DFT results

## beta-MgMoO4 (C2/m)
r2SCAN meta-GGA results
volume of the unit cell: 644.2 Å³
number of formula units Z: 8

## NiCoTa (Imma, orthorhombic)
EAM (force field) results
volume of the unit cell: 154.1 Å³
number of atoms in the cell: 12

## SnIn<sub>2</sub>ZnN<sub>4</sub> (Pmn2<sub>1</sub>, orthorhombic)
r2SCAN+rVV10 results
volume of the unit cell (16 atoms): 230.2 Å³

## ZnCdSSe (P3m1, trigonal)
RPBE+U results
volume of the unit cell (4 atoms): 101.8 Å³

## LaTiB<sub>2</sub>O<sub>6</sub> (P2<sub>1</sub>/m, monoclinic)
r2SCAN+U results
volume of the unit cell (Z = 2): 230.8 Å³

## Zn<sub>2</sub>SnCdTe<sub>4</sub> (C2/m, monoclinic)
DFT (PBEsol) results
volume of the unit cell: 405.9 Å³
number of formula units Z: 2
volume per atom: 25.37 Å³

## SnGe<sub>4</sub>Si<sub>7</sub> (P3m1, trigonal)
GFN1-xTB (tight binding) results
volume of the unit cell: 280.2 Å³
number of formula units Z: 1
volume per atom: 23.35 Å³

## AlRu<sub>4</sub>Ge<sub>3</sub> (Im-3m, cubic)
DFT (PBE) results
volume of the unit cell: 220.5 Å³
number of formula units Z: 2